First-principles data

r2SCAN meta-GGA predicts that Pb2ScInS5 in #36 has a 6s orbital population per Pb atom (occupied states) of 1.9, an occupied Pb 6s band centre relative to the VBM of -6.88 eV, a 6p orbital population per Pb atom (occupied states) of 1.4, a 3d orbital population per Sc atom (occupied states) of 1.5, a 5s orbital population per In atom (occupied states) of 0.9 and an occupied In 5s band centre relative to the VBM of -6.57 eV.

r2SCAN meta-GGA predicts that MnZn2Ga in #139 has a 4p orbital population per Ga atom (occupied states) of 3.1 and a centre of gravity of the occupied Ga 4p states with respect to the Fermi energy of -3.86 eV.

r2SCAN meta-GGA predicts that BaCu2Si2 in Cmcm has a 5p orbital population per Ba atom (occupied states) of 6.0, a centre of gravity of the occupied Ba 5p states with respect to the Fermi energy of -13.88 eV, a 3d orbital population per Cu atom (occupied states) of 9.7, a centre of gravity of the occupied Cu 3d states with respect to the Fermi energy of -3.94 eV, a 3p orbital population per Si atom (occupied states) of 3.4 and a centre of gravity of the occupied Si 3p states with respect to the Fermi energy of -3.06 eV.

r2SCAN meta-GGA predicts that MnFeB2 in #31 has a 3d orbital population per Mn atom (occupied states) of 5.8, a centre of gravity of the occupied Mn 3d states with respect to the Fermi energy of -2.91 eV, a 3d orbital population per Fe atom (occupied states) of 6.7, a centre of gravity of the occupied Fe 3d states with respect to the Fermi energy of -3.22 eV, a 2p orbital population per B atom (occupied states) of 2.7 and a centre of gravity of the occupied B 2p states with respect to the Fermi energy of -5.64 eV.

r2SCAN+U gives YbV(AsO4)2 in #12 a 5d orbital population per Yb atom (occupied states) of 1.0, a centre of gravity of the occupied Yb 5d states with respect to the Fermi energy of -4.82 eV, a 4f orbital population per Yb atom (occupied states) of 13.2, a centre of gravity of the occupied Yb 4f states with respect to the Fermi energy of -1.72 eV, a 3d orbital population per V atom (occupied states) of 3.0 and a centre of gravity of the occupied V 3d states with respect to the Fermi energy of -2.68 eV.

r2SCAN+rVV10 gives La3SnTe2 in #15 a 5d orbital population per La atom (occupied states) of 2.1, a centre of gravity of the occupied La 5d states with respect to the Fermi energy of -2.66 eV, a 4f orbital population per La atom (occupied states) of 0.2, a centre of gravity of the occupied La 4f states with respect to the Fermi energy of -1.94 eV, a 5s orbital population per Sn atom (occupied states) of 1.4 and a centre of gravity of the occupied Sn 5s states with respect to the Fermi energy of -6.94 eV.

r2SCAN meta-GGA predicts that BaNi5InP2 in #123 has a 5p orbital population per Ba atom (occupied states) of 6.0, a centre of gravity of the occupied Ba 5p states with respect to the Fermi energy of -13.71 eV, a 3d orbital population per Ni atom (occupied states) of 8.9, a centre of gravity of the occupied Ni 3d states with respect to the Fermi energy of -1.93 eV, a 5s orbital population per In atom (occupied states) of 1.3 and a centre of gravity of the occupied In 5s states with respect to the Fermi energy of -6.91 eV.

r2SCAN+U predicts that CaCu3Mn2Ru2O12 in #12 has a 2p orbital population per O atom (occupied states) of 5.0 and a centre of gravity of the occupied O 2p states with respect to the Fermi energy of -4.32 eV.

r2SCAN meta-GGA gives Ba2Ag3Sn in #69 a 5p orbital population per Ba atom (occupied states) of 6.0, a centre of gravity of the occupied Ba 5p states with respect to the Fermi energy of -13.90 eV, a 4d orbital population per Ag atom (occupied states) of 9.9, a centre of gravity of the occupied Ag 4d states with respect to the Fermi energy of -4.69 eV, a 5s orbital population per Sn atom (occupied states) of 1.7 and a centre of gravity of the occupied Sn 5s states with respect to the Fermi energy of -6.90 eV.

r2SCAN meta-GGA predicts that Ba3Ge4Si2 in #12 has a 3p orbital population per Si atom (occupied states) of 3.1 and a centre of gravity of the occupied Si 3p states with respect to the Fermi energy of -3.25 eV.

r2SCAN meta-GGA gives KLiBe2F6 in #15 a 3p orbital population per K atom (occupied states) of 6.0, an occupied K 3p band centre relative to the VBM of -8.95 eV, a 2p orbital population per F atom (occupied states) of 5.7 and an occupied F 2p band centre relative to the VBM of -1.70 eV.

r2SCAN meta-GGA predicts that KCoHfSe3 in #11 has a 3p orbital population per K atom (occupied states) of 6.0, an occupied K 3p band centre relative to the VBM of -14.63 eV, a 3d orbital population per Co atom (occupied states) of 7.7, an occupied Co 3d band centre relative to the VBM of -2.12 eV, a 5d orbital population per Hf atom (occupied states) of 2.8 and a 4p orbital population per Se atom (occupied states) of 4.8.